Simulation summary

crystal & space group & theory & conventional cell volume (hexagonal axes) [Å³] & number of formula units Z & volume per atom [Å³] \\
\hline
AlAsBiSb & R3m, No. 160 & DFT-PBE & 321.5 & 3 & 26.79 \\